GeBi2Te4 [R-3m]; DFT-LDA; unit-cell volume (hexagonal axes) 653.8 Å³; number of atoms in the cell 21; volume per atom 31.14 Å³
Zr3Sb2O3 [Cmcm]; r2SCAN+D3(BJ)-ATM; unit-cell volume (32 atoms) 682.3 Å³; volume per atom 21.32 Å³
GaAlAsP [R3m]; r2SCANh; unit-cell volume (hexagonal axes) 257.6 Å³; number of formula units Z 3
K2Si2O5 [I4_1/a]; PET-OMAD-S (machine-learned potential); unit-cell volume (Z = 8) 1183 Å³